Simulation summary

compound & symmetry & system & theory & result \\
\hline
HfVP & Pnma & - & r2SCAN & field gradient Vzz (Hf) 4.45 ×10²¹ V/m²; field gradient's asymmetry (Hf) 0.98; quadrupole coupling size (Hf) 363 MHz; highest NQR line (Hf) 69.7 MHz; field gradient Vzz (V) -2.93 ×10²¹ V/m²; field gradient's asymmetry (V) 0.06 \\
Mg6IrTl2 & P-62m & (10-10) surface & r2SCAN & surface energy 0.69 J/m2 \\